DFT results

- Mg2VPt9 (space group P4/mmm): r2SCAN magnetic moment 0.00 μB/atom
- NaMgBO3 (space group C2/c, #15): r2SCAN distance to the next valence band 0.00 eV
- NaU(SO4)2·H2O (space group P3_221, #154): r2SCAN+U electrons per atom (filled shells, U 6d) 1.0, band centre from the valence band top (filled shells, U 6d) -7.20 eV, electrons per atom (filled shells, U 5f) 3.2, band centre from the valence band top (filled shells, U 5f) -0.05 eV, electrons per atom (filled shells, H 1s) 0.3, band centre from the valence band top (filled shells, H 1s) -10.26 eV
- calcium yttrium gallium oxide (CaY2GaO) (space group P4/mmm, #123): r2SCAN reflectance (450 nm) 49 %, reflectance (550 nm) 55 %, reflectance (633 nm) 55 %, reflectance (650 nm) 55 %
- Sm3Si6N11 (space group P4bm): r2SCAN shifted to the HSE06 gap (remark: 4f levels left out) onset of direct absorption at 1 per μm 4.62 eV, calculated onset above band gap 0.43 eV, onset of direct absorption at 10 per μm 4.81 eV, direct absorption at 589 nm 0.00 per μm, efficiency of an ideal solar cell 0.5 μm thick by direct absorption 0.0 %
- HoTl intermetallic (space group Pm-3m, #221), (321) slab: r2SCAN surface energy 0.90 J/m2
- Zr3Ir2AuZn3 intermetallic (space group P-62m, #189): r2SCAN plasma frequency 3.06 eV, rms Fermi velocity 3.57 ×10⁵ m/s, resistivity times mean free path 20.6 ×10⁻¹⁶ Ω m², lowest plasma frequency 2.70 eV, highest plasma frequency 3.67 eV, resistivity times mean free path along best axis 15.0 ×10⁻¹⁶ Ω m²
- ordered Sn1.5Si1.5Pb (space group P3m1, #156), at the lattice parameters of Sn3Ge2Si3: r2SCAN mean distance to the nearest neighbour 2.503 Å, mean distance from the Pb site to its 4 nearest neighbours 2.577 Å
- KNbO(SeO3)2 (space group Cmc2_1, #36): r2SCAN+rVV10 shifted to the HSE06 gap refractive index at 589 nm (along a) 1.91, refractive index at 589 nm (along b) 2.08, refractive index at 589 nm (along c) 2.12
- Co2Ni2Pt (space group C2/m): r2SCAN + spin-orbit coupling spin magnetisation 1.13 T
- a-Ga0.8Sn0.2O1.6/GaN: r2SCAN with hybrid band edges (remark: a learned potential made the glass; this method failed a lab check: barrier for electrons) electron barrier -0.054 eV
- BaNi3As2 (space group C2/m): r2SCAN formation energy -0.58 eV/atom
- Pm-3m ErMg(110) on Pnma Co2Si(100): r2SCAN+rVV10 work of separation 4.20 J/m², shortest distance across 2.46 Å, contact potential -0.201 eV
- In3AlSb4 (space group P3m1): HISS+SOC calculated smallest direct gap 0.858 eV
- barium osmium bismuth oxide (Ba2OsBiO6) (space group R-3, #148), at 3 GPa: HSE06 (remark: not the ground state) change in volume -2.019 %
- C4H14Li2O12P4 (space group C2/c, #15), holes: r2SCAN + spin-orbit coupling Seebeck coefficient at 900 K (doping 1e+18 per cm³) 814 μV/K, Seebeck coefficient at 900 K (doping 1e+19 per cm³) 616 μV/K, Seebeck coefficient at 900 K (doping 1e+20 per cm³) 417 μV/K, Seebeck coefficient at 900 K (doping 1e+21 per cm³) 220 μV/K
- Sn4SiTe6 (space group Cc, #9), 119Sn Mössbauer spectrum: r2SCAN+rVV10 mean isomer shift against CaSnO3 or SnO2 3.41 mm/s
- GaGe2 (space group I41/amd): r2SCAN formation energy 0.08 eV/atom
- sodium gallium tungsten oxide (NaGaW2O8) (space group P-3m1, #164): LDA electron effective mass 2.08 m_e
- potassium cadmium oxide (K2CdO2) (space group Pbcn, #60): HSE06 calculated band gap 2.70 eV
- VSnPtSe6 (space group Cm), no spin: rVV10 lattice constant a 20.25 Å, lattice constant b 3.739 Å, lattice constant c 5.614 Å, density 6.558 g/cm³, mean distance to the nearest neighbour 2.542 Å
- tantalum iron silicide (TaFeSi2) (space group Immm, #71): r2SCAN volume 12.9 Å³/atom
- interface between MoSi2 and H-terminated diamond(111): r2SCAN interface energy 1.37 J/m²
- Zr4Al11Ge (space group Pmmm): r2SCAN unscreened plasma energy of free electrons 4.27 eV, least unscreened plasma energy over polarisations 3.16 eV, lowest plasmon 16.57 eV, sunlight absorbed by an opaque piece 42 %, daylight through a 10 nm film 15 %, width of hyperbolic range 0.00 eV